DFT results

Calculations on YTaPd6 (space group #123) with r2SCAN yield an optical absorption per unit volume of a small spherical particle in water between 400 and 700 nm of 8.5 μm²/μm³ and an optical absorption per unit volume of a small spherical particle in water between 700 and 1350 nm of 2.1 μm²/μm³.
Calculations on Zr3Rh2AuZn3 (space group #189) with r2SCAN yield an optical absorption per unit volume of a small spherical particle in water between 400 and 700 nm of 14 μm²/μm³ and an optical absorption per unit volume of a small spherical particle in water between 700 and 1350 nm of 5.6 μm²/μm³.
Calculations on Sc3Zn5 (space group I4/mmm) with r2SCAN yield an optical absorption per unit volume of a small spherical particle in water between 400 and 700 nm of 15 μm²/μm³ and an optical absorption per unit volume of a small spherical particle in water between 700 and 1350 nm of 6.2 μm²/μm³.
Calculations on La2PtZn (space group #11) with r2SCAN yield an optical absorption per unit volume of a small spherical particle in water between 400 and 700 nm of 28 μm²/μm³ and an optical absorption per unit volume of a small spherical particle in water between 700 and 1350 nm of 5.0 μm²/μm³.
With r2SCAN, we obtain for La2Pd3PtZn4 (space group P-4m2) an optical absorption per unit volume of a small spherical particle in water between 400 and 700 nm of 23 μm²/μm³ and an optical absorption per unit volume of a small spherical particle in water between 700 and 1350 nm of 5.0 μm²/μm³.
With r2SCAN, we obtain for Gd3CCl3 (space group #214) an optical absorption per unit volume of a small spherical particle in water between 400 and 700 nm of 18 μm²/μm³ and an optical absorption per unit volume of a small spherical particle in water between 700 and 1350 nm of 14 μm²/μm³.
Calculations on Ni6GaB2 (space group Immm) with r2SCAN yield an optical absorption per unit volume of a small spherical particle in water between 400 and 700 nm of 19 μm²/μm³ and an optical absorption per unit volume of a small spherical particle in water between 700 and 1350 nm of 4.6 μm²/μm³.
Calculations on HfTiSnC (space group #187) with r2SCAN yield an optical absorption per unit volume of a small spherical particle in water between 400 and 700 nm of 13 μm²/μm³ and an optical absorption per unit volume of a small spherical particle in water between 700 and 1350 nm of 6.9 μm²/μm³.
Calculations on HfZrP2 (space group #186) with r2SCAN yield an optical absorption per unit volume of a small spherical particle in water between 400 and 700 nm of 18 μm²/μm³ and an optical absorption per unit volume of a small spherical particle in water between 700 and 1350 nm of 5.2 μm²/μm³.
With r2SCAN, we obtain for Pd2AgAu3 (space group #123) an optical absorption per unit volume of a small spherical particle in water between 400 and 700 nm of 21 μm²/μm³ and an optical absorption per unit volume of a small spherical particle in water between 700 and 1350 nm of 5.1 μm²/μm³.
Calculations on beta-YbAlB4 with r2SCAN yield an optical absorption per unit volume of a small spherical particle in water between 400 and 700 nm of 19 μm²/μm³ and an optical absorption per unit volume of a small spherical particle in water between 700 and 1350 nm of 5.9 μm²/μm³.
With r2SCAN, we obtain for Sr3Zn7Al2 (space group #166) an optical absorption per unit volume of a small spherical particle in water between 400 and 700 nm of 17 μm²/μm³ and an optical absorption per unit volume of a small spherical particle in water between 700 and 1350 nm of 3.5 μm²/μm³.